Simulation summary

- Au2InGaO6 (C2/c, #15): r²SCAN constant-volume heat capacity at 50 K 38 J/(mol K), constant-volume heat capacity at 100 K 90 J/(mol K), constant-volume heat capacity at 200 K 155 J/(mol K), constant-volume heat capacity at 298 K 191 J/(mol K), constant-volume heat capacity at 600 K 231 J/(mol K), constant-volume heat capacity at 1000 K 242 J/(mol K)
- trirubidium phosphate (Rb3PO4) (Pnma, #62): r²SCAN constant-volume heat capacity at 50 K 64.0 J/(mol K), constant-volume heat capacity at 100 K 104.0 J/(mol K), constant-volume heat capacity at 200 K 136.0 J/(mol K), constant-volume heat capacity at 298 K 155.2 J/(mol K), constant-volume heat capacity at 600 K 182.4 J/(mol K), constant-volume heat capacity at 1000 K 192.8 J/(mol K)
- Sr3In(BO3)3 (R-3): r²SCAN constant-volume heat capacity at 50 K 51 J/(mol K), constant-volume heat capacity at 100 K 133 J/(mol K), constant-volume heat capacity at 200 K 222 J/(mol K), constant-volume heat capacity at 298 K 272 J/(mol K), constant-volume heat capacity at 600 K 346 J/(mol K), constant-volume heat capacity at 1000 K 376 J/(mol K)
- ScGaCr2O6 (R3, #146): r2SCAN+U constant-volume heat capacity at 50 K 11 J/(mol K), constant-volume heat capacity at 100 K 52 J/(mol K), constant-volume heat capacity at 200 K 135 J/(mol K), constant-volume heat capacity at 298 K 182 J/(mol K), constant-volume heat capacity at 600 K 229 J/(mol K), constant-volume heat capacity at 1000 K 242 J/(mol K)